DFT results

With r²SCAN+rVV10, we obtain for GeV<sub>3</sub>OS<sub>4</sub> [P-1] a magnetic moment of 0.00 μB/formula unit.

With r²SCAN+rVV10, we obtain for the gallium aluminum oxide GaAl<sub>3</sub>O<sub>6</sub> [R-3] a net moment of 0.00 μB/formula unit.

Calculations on ZnAlAsSe [Pmm2] with r²SCAN+rVV10 yield a net magnetic moment of 0.00 μB per formula unit.

Calculations on Mg2ZnTe3 [Cmc21] with r²SCAN yield a total spin moment per formula unit of 0.00 μB.